DFT results

Formula	Symmetry	Functional	Result
cesium sodium arsenide (Cs5NaAs2)	P63/mmc, #194	r²SCAN+rVV10	volume of the conventional unit cell (16 atoms) 730.4 Å³; volume per atom 45.65 Å³
potassium thallium chloride (KTlCl4)	I41/a, #88	PET-OMat-S (machine-learned potential)	volume of the conventional unit cell 800.1 Å³; number of atoms in the cell 24